Simulation summary

At the r²SCAN+rVV10 with HSE06 band edges level, Fm-3m BaSe(100) on Fm-3m Mg2Sn(110) shows a VBO (BaSe − Mg2Sn) of -2.71 eV and a CBO (BaSe − Mg2Sn) of -0.0842 eV.
At the r²SCAN level, CdZn3S4 (P-43m) shows a dω/dP of the highest-frequency phonon of 5.3 cm-1/GPa, a Grüneisen parameter of the highest-frequency mode of 1.19, a smallest Gruneisen parameter of phonon modes at 50 cm-1 and above of -1.1 and a modulus of volume elasticity of 73 GPa.
At the MACE-MPA-0 (machine-learned potential) level, neutral Pd on the Au site (Pd_Au) (site 2 of 2) in Au6 Pd1 Sn1 (P-6m2) (24-site supercell, all Δμ = 0 relative to the elemental phases) shows an energy of formation of -0.40 eV.
At the r²SCAN+rVV10 with HSE06 band edges level, MgSiAs2(001)/AlInP2(001) [zincblende (100)], lattice match 3 (remark: not checked against measurements) shows a VBO (MgSiAs2 − AlInP2) of 0.40 eV and a CBO (MgSiAs2 − AlInP2) of -0.03 eV.
According to r²SCAN, Ac2 Li1 Np1 S5 (Cmc21) has an average volume per atom of 24.6 Å^3/atom.
According to r²SCAN+rVV10, the Bi3 Sr5 (0001) surface (P63/mcm) (2 Sr termination above Sr3Bi3 and, on the other side, Sr3Bi3 termination above 2 Sr) has an average surface energy of 0.61 J m⁻² and a mean tensile surface stress averaged over in-plane directions of 0.2 N/m.
At the r²SCAN level, Al1 Co1 O3 (R3c) shows a total magnetic moment per atom of 0.00 μ_B/atom.
According to r²SCAN+rVV10, Be1 Cd4 Te5 (I-4) has an average volume per atom of 31.7 Å^3/atom.
At the r²SCAN level, InGaAs2(001) with a WSi2 overlayer shows an interfacial energy γ of 1.88 J m⁻².
According to r²SCAN+rVV10, Ag2 Hf1 Rb2 Se4 (C222) has an energy separation ΔE to the next valence band of 0.20 eV.
At the r²SCAN+U level, F2 Li3 O4 V2 (P21/m) shows a μ_0M_s of 0.31 T.
At the r²SCAN level, Co2 Sn5 Y4 (C2/m) shows a C11 of 109 GPa, a C12 of 44.9 GPa, a C13 of 43.8 GPa, a C22 of 127 GPa, a C23 of 60.5 GPa and a C33 of 128 GPa.